Task: estimate the r2SCAN+rVV10 result for LiNbMoS4 (P2/m) (temperature: 300).
Answer: lattice thermal conductivity along the c axis at 300 K (BTE, r2SCAN) 2.42 W/m·K

Task: estimate the r²SCAN result for GaZnPS (Pmn21) (temperature: 300).
Answer: lattice thermal conductivity along the c axis at 300 K (BTE, r2SCAN) 31.52 W/m·K and lattice thermal conductivity enhancement on isotopic purification at 300 K (r2SCAN) 3.86 %

Q: What does r2SCAN+rVV10 give for SnIn2CdP4 (I-4) (temperature: 300)?
A: The lattice thermal conductivity along the c axis at 300 K (BTE, r2SCAN) is 23.93 W/m·K.

Q: What does r2SCAN+rVV10 give for SnZnTe2 (R3m) (temperature: 300)?
A: The lattice thermal conductivity along the c axis at 300 K (BTE, r2SCAN) is 1.46 W/m·K.

Task: estimate the r²SCAN result for In2ZnAg2S5 (Cm).
Answer: lattice thermal conductivity along the c axis at 300 K (BTE, r2SCAN) 1.04 W/m·K

Q: What does r²SCAN give for barium nickelate (Pnma) (temperature: 300)?
A: The lattice thermal conductivity along the c axis at 300 K (BTE, r2SCAN) is 3.29 W/m·K.